DFT results

Q: What does r2SCAN and HSE06 give for Dy3BeCrS7 (P63) (remark: signs depend on the cell's orientation)?
A: The piezoelectric strain constant d14 is -1.0 pC/N, the piezoelectric strain constant d15 is 5.9 pC/N, the piezoelectric strain constant d31 is 1.7 pC/N and the piezoelectric strain constant d33 is -6.7 pC/N.

Task: estimate the DFT-r2SCAN result for ScHfTaO6 (P42nm) (remark: signs depend on the cell's orientation).
Answer: piezoelectric strain constant d15 -1.0 pC/N, piezoelectric strain constant d31 -0.2 pC/N and piezoelectric strain constant d33 0.1 pC/N

Q: What does DFT-r2SCAN give for PtSnS (Pca21) (remark: signs depend on the cell's orientation)?
A: The piezoelectric strain constant d15 is -2.9 pC/N, the piezoelectric strain constant d24 is -1.1 pC/N, the piezoelectric strain constant d31 is -1.6 pC/N, the piezoelectric strain constant d32 is 0.3 pC/N and the piezoelectric strain constant d33 is 0.7 pC/N.

Task: estimate the r2SCAN+rVV10 and r2SCAN result for Au2O(SeO3)2 (Pba2) (remark: signs depend on the cell's orientation).
Answer: piezoelectric strain constant d15 -18.0 pC/N, piezoelectric strain constant d24 -18.2 pC/N, piezoelectric strain constant d31 0.4 pC/N, piezoelectric strain constant d32 2.6 pC/N and piezoelectric strain constant d33 -11.2 pC/N

Task: estimate the r2SCAN and HSE06 result for SrRuTaO6 (P312) (remark: signs depend on the cell's orientation).
Answer: piezoelectric strain constant d14 5.0 pC/N and piezoelectric strain constant d22 -4.2 pC/N

Task: estimate the r2SCAN+rVV10 and r2SCAN result for Sr2SiSe4 (Ama2) (remark: signs depend on the cell's orientation).
Answer: piezoelectric strain constant d15 -31.3 pC/N, piezoelectric strain constant d24 10.4 pC/N, piezoelectric strain constant d31 -13.3 pC/N, piezoelectric strain constant d32 2.1 pC/N and piezoelectric strain constant d33 10.5 pC/N

Task: estimate the r2SCAN and HSE06 result for CuZn2WO6 (P1) (remark: signs depend on the cell's orientation).
Answer: piezoelectric strain constant d31 -2.1 pC/N, piezoelectric strain constant d32 2.0 pC/N, piezoelectric strain constant d33 1.3 pC/N, piezoelectric strain constant d34 -7.8 pC/N, piezoelectric strain constant d35 1.2 pC/N and piezoelectric strain constant d36 -6.8 pC/N

Task: estimate the DFT-r2SCAN result for ScVCo2Sb2 (Pmn21) (remark: signs depend on the cell's orientation).
Answer: piezoelectric strain constant d15 17.8 pC/N, piezoelectric strain constant d24 -9.5 pC/N, piezoelectric strain constant d31 7.2 pC/N, piezoelectric strain constant d32 -6.7 pC/N and piezoelectric strain constant d33 1.1 pC/N

Q: What does DFT-r2SCAN give for CdGa4As4Se (R3m) (remark: signs depend on the cell's orientation)?
A: The piezoelectric strain constant d15 is 1.1 pC/N, the piezoelectric strain constant d22 is 1.3 pC/N, the piezoelectric strain constant d31 is 0.5 pC/N and the piezoelectric strain constant d33 is -1.3 pC/N.

Task: estimate the r2SCAN+rVV10 and r2SCAN result for MgTe (R3m) (remark: signs depend on the cell's orientation).
Answer: piezoelectric strain constant d15 -8.7 pC/N, piezoelectric strain constant d22 1.1 pC/N, piezoelectric strain constant d31 -3.2 pC/N and piezoelectric strain constant d33 6.4 pC/N

Q: What does r2SCAN+rVV10 and r2SCAN give for TlNbOBr4 (C2) (remark: signs depend on the cell's orientation)?
A: The piezoelectric strain constant d14 is -2.2 pC/N, the piezoelectric strain constant d16 is 2.8 pC/N, the piezoelectric strain constant d21 is -5.1 pC/N, the piezoelectric strain constant d22 is 21.8 pC/N, the piezoelectric strain constant d23 is -5.4 pC/N and the piezoelectric strain constant d25 is -0.7 pC/N.

Q: What does DFT-r2SCAN give for Zn2GaPN4 (I-4) (remark: signs depend on the cell's orientation)?
A: The piezoelectric strain constant d14 is 3.4 pC/N, the piezoelectric strain constant d15 is -0.3 pC/N, the piezoelectric strain constant d31 is -0.5 pC/N and the piezoelectric strain constant d36 is 2.8 pC/N.

Task: estimate the DFT-r2SCAN result for Ca4Mg3H14 (P-62m) (remark: signs depend on the cell's orientation).
Answer: piezoelectric strain constant d11 -8.5 pC/N

Task: estimate the r2SCAN+rVV10 and r2SCAN result for Te2SO7 (Pmn21) (remark: signs depend on the cell's orientation).
Answer: piezoelectric strain constant d15 24.6 pC/N, piezoelectric strain constant d24 -16.0 pC/N, piezoelectric strain constant d31 5.4 pC/N, piezoelectric strain constant d32 -1.3 pC/N and piezoelectric strain constant d33 -36.1 pC/N

Task: estimate the DFT-r2SCAN result for MgV2O6 (Amm2) (remark: signs depend on the cell's orientation).
Answer: piezoelectric strain constant d15 3.7 pC/N, piezoelectric strain constant d24 -18.2 pC/N, piezoelectric strain constant d31 0.2 pC/N, piezoelectric strain constant d32 -3.5 pC/N and piezoelectric strain constant d33 6.3 pC/N

Task: estimate the DFT-r2SCAN result for Ca4MgAl2Si3O14 (P1) (remark: signs depend on the cell's orientation).
Answer: piezoelectric strain constant d21 1.4 pC/N, piezoelectric strain constant d22 -0.7 pC/N, piezoelectric strain constant d23 -0.1 pC/N, piezoelectric strain constant d24 -1.1 pC/N, piezoelectric strain constant d25 2.3 pC/N and piezoelectric strain constant d26 7.4 pC/N

Task: estimate the r2SCAN+rVV10 and r2SCAN result for SrAg2SnSe2S2 (C2) (remark: signs depend on the cell's orientation).
Answer: piezoelectric strain constant d14 -10.1 pC/N, piezoelectric strain constant d16 7.3 pC/N, piezoelectric strain constant d21 0.6 pC/N, piezoelectric strain constant d22 -1.4 pC/N, piezoelectric strain constant d23 5.5 pC/N and piezoelectric strain constant d25 -39.2 pC/N

Task: estimate the DFT-r2SCAN result for MgZn7Se8 (F-43m) (remark: signs depend on the cell's orientation).
Answer: piezoelectric strain constant d14 0.8 pC/N

Q: What does r2SCAN+rVV10 and r2SCAN give for Mg3HgTe4 (P-43m) (remark: signs depend on the cell's orientation)?
A: The piezoelectric strain constant d14 is 7.2 pC/N.

Task: estimate the PBEsol+U result for Sc2CrVO6 (R3) (remark: signs depend on the cell's orientation).
Answer: piezoelectric strain constant d11 -1.7 pC/N, piezoelectric strain constant d14 -4.7 pC/N, piezoelectric strain constant d15 -15.2 pC/N, piezoelectric strain constant d22 -3.4 pC/N, piezoelectric strain constant d31 -1.4 pC/N and piezoelectric strain constant d33 5.5 pC/N

Q: What does r2SCAN+U and HSE06 give for RbVO(PO4) (P212121) (remark: signs depend on the cell's orientation)?
A: The piezoelectric strain constant d14 is 2.9 pC/N, the piezoelectric strain constant d25 is 2.0 pC/N and the piezoelectric strain constant d36 is 3.2 pC/N.

Q: What does r2SCAN+U and HSE06 give for YBi2MnO6 (P1) (remark: signs depend on the cell's orientation)?
A: The piezoelectric strain constant d11 is 1.2 pC/N, the piezoelectric strain constant d12 is -28.9 pC/N, the piezoelectric strain constant d13 is 3.9 pC/N, the piezoelectric strain constant d14 is 0.2 pC/N, the piezoelectric strain constant d15 is -22.0 pC/N and the piezoelectric strain constant d16 is 24.5 pC/N.

Q: What does r2SCAN and PBEsol+U give for AgAlCr4S8 (F-43m) (remark: signs depend on the cell's orientation)?
A: The piezoelectric strain constant d14 is -2.8 pC/N.

Q: What does DFT-r2SCAN give for Cu2ZnSiTeS3 (Cm) (remark: signs depend on the cell's orientation)?
A: The piezoelectric strain constant d31 is -0.3 pC/N, the piezoelectric strain constant d32 is -0.8 pC/N, the piezoelectric strain constant d33 is 1.5 pC/N and the piezoelectric strain constant d35 is -0.4 pC/N.

Task: estimate the DFT-r2SCAN result for 6H-ZnSe (P63mc) (remark: signs depend on the cell's orientation).
Answer: piezoelectric strain constant d15 -0.6 pC/N, piezoelectric strain constant d31 -0.2 pC/N and piezoelectric strain constant d33 0.2 pC/N

Task: estimate the DFT-r2SCAN result for CuGe2P3 (Cc) (remark: signs depend on the cell's orientation).
Answer: piezoelectric strain constant d11 0.5 pC/N, piezoelectric strain constant d12 -0.8 pC/N, piezoelectric strain constant d13 -0.1 pC/N, piezoelectric strain constant d15 2.1 pC/N, piezoelectric strain constant d24 2.0 pC/N and piezoelectric strain constant d26 -1.7 pC/N

Q: What does r2SCAN+rVV10 and r2SCAN give for AsS2 (P21) (remark: signs depend on the cell's orientation)?
A: The piezoelectric strain constant d14 is 0.8 pC/N, the piezoelectric strain constant d16 is -0.1 pC/N, the piezoelectric strain constant d21 is 1.6 pC/N, the piezoelectric strain constant d22 is -2.2 pC/N, the piezoelectric strain constant d23 is -1.1 pC/N and the piezoelectric strain constant d25 is 0.4 pC/N.